DFT results

Calculations on La2Si2O7(011) on top of BiOF(001) with r²SCAN+rVV10 yield a work of interfacial separation of 0.58 J/m2, a minimum distance across the interface d_min of 2.54 Å and an interfacial dipole of -0.88 eV.

Calculations on orthorhombic BaTiO3(010) on top of AlGa3N4(010) [wurtzite (11-20)] with r²SCAN+rVV10 yield a work of interfacial separation of 1.57 J/m2 and a minimum distance across the interface d_min of 1.81 Å.